Calculated properties

Q: What does DFT-r2SCAN give for SnGa3Ba2 (space group Pmm2, no. 25)?
A: The barium 5d density of states at the Fermi energy per eV per barium atom is 0.62, the gallium 4s density of states at the Fermi energy per eV per gallium atom is 0.007, the gallium 4p density of states at the Fermi energy per eV per gallium atom is 0.32, the tin 5s density of states at the Fermi energy per eV per tin atom is 0.009 and the tin 5p density of states at the Fermi energy per eV per tin atom is 0.16.

Q: What does rev-vdW-DF2 give for PdMnO4 (space group C2/m, no. 12)?
A: The computed E_gap is 0.53 eV.

Q: What does DFT-HSE06 give for ZnScGaO4 (space group R3m)?
A: The computed Eg (direct) is 4.21 eV, the mass per unit volume is 5.13 g/cm^3 and the formation energy with respect to competing phases is 34 meV atom⁻¹.

Task: estimate the DFT-r2SCAN result for Cu6GaSi (space group Pmm2).
Answer: electric field gradient Vzz at Ga 0.98 ×10²¹ V/m², η of the EFG at Ga 0.48, magnitude of the Ga quadrupole coupling constant 4.06 MHz, highest NQR transition frequency for Ga 2.11 MHz, electric field gradient Vzz at Si -0.93 ×10²¹ V/m² and η of the EFG at Si 0.25

Task: estimate the r2SCAN+rVV10 result for tetragonal magnesium silicon arsenide (101) on a cubic manganese(II) oxide (100) substrate.
Answer: interface separation energy 0.872 J m-2, shortest interfacial contact distance 1.95 Å and interfacial dipole energy 0.858 eV

Q: What does r2SCAN with HSE06 band edges give for praseodymium at the bismuth position in In5Bi3S12 (space group C2/m, no. 12) (Wyckoff site 4i, x = 0.32, y = 0, z = 0.77)?
A: The ZPL energy for hole capture by the +1 charge state is 1.06 eV.

Task: estimate the r2SCAN+rVV10 result for hexagonal LaZn5 (10-10) on a hexagonal ruthenium (10-10) substrate, coincidence cell 2.
Answer: interface separation energy 4.26 J m-2, shortest interfacial contact distance 2.61 Å and work function difference (film minus the substrate) -0.685 eV

Task: estimate the MACE-MPA-0 (machine-learned potential) result for CuAgHf (space group P4/mmm, no. 123).
Answer: K0 124 GPa